Al1 O4 Sb1 Sr1 in Pnma by r²SCAN => density ρ 4.83 g/cc, formation energy ΔEcp relative to the most competing phases 12 meV per atom, cohesive energy 5.42 eV/atom
amorphous Ta59Al22Hf19 oxide by r2SCAN+rVV10 (remark: a learned potential made the glass) => density ρ 7.227 g/cc, modulus of elasticity 108.178 GPa, mean cation coordination number 5.578, bond length averaged over all bonds 1.964 Å, formation energy per atom -3.173 eV/atom
Ga1 La1 Mg2 O5 in P-1 by r²SCAN => density ρ 5.24 g/cc, formation energy ΔEcp relative to the most competing phases 59 meV per atom, cohesive energy 5.62 eV/atom
Cu1 O5 Sb1 Zr1 in P1 by r2SCAN+rVV10 => density ρ 6.08 g/cc, formation energy ΔEcp relative to the most competing phases 206 meV per atom, cohesive energy 5.41 eV/atom, D(EF) 0.23 per eV per atom